Calculated properties

1. V2La3N6 (I4/mmm, no. 139): r2SCAN meta-GGA constant-volume heat capacity (Cv, 50 K) 35 J/(mol K), constant-volume heat capacity (Cv, 100 K) 96 J/(mol K), constant-volume heat capacity (Cv, 200 K) 177 J/(mol K), constant-volume heat capacity (Cv, 298 K) 218 J/(mol K), constant-volume heat capacity (Cv, 600 K) 257 J/(mol K), constant-volume heat capacity (Cv, 1000 K) 268 J/(mol K)
2. ZnNi4Sb (C2/m, no. 12): PBEsol+DMFT electronic heat capacity coefficient 12.288 mJ/(mol K²)
3. RuAu (P-3m1): PBEsol+DMFT electronic heat capacity coefficient 4.280 mJ/(mol K²)
4. Be2KB3O7 (C2/c, no. 15): r2SCAN meta-GGA constant-volume heat capacity (Cv, 50 K) 26 J/(mol K), constant-volume heat capacity (Cv, 100 K) 66 J/(mol K), constant-volume heat capacity (Cv, 200 K) 129 J/(mol K), constant-volume heat capacity (Cv, 298 K) 178 J/(mol K), constant-volume heat capacity (Cv, 600 K) 260 J/(mol K), constant-volume heat capacity (Cv, 1000 K) 296 J/(mol K)